Computed values

crystal  space group  system  functional  remark  result
Mo6Co7  R-3m  at T = 300 K  DFT-r2SCAN  -  cubic force at classical thermal amplitudes (% of harmonic) 12; percentage share of four-phonon interactions in the scattering of heat-conducting phonons 6; coherence contribution to lattice thermal conductivity in percent 2
AgAl3As2Te2  P-4m2  -  r²SCAN and r²SCAN+rVV10  signs depend on the cell's orientation  ionic contribution to the electro-optic coefficient r51 0.12 pm/V; ionic contribution to the electro-optic coefficient r13 0.23 pm/V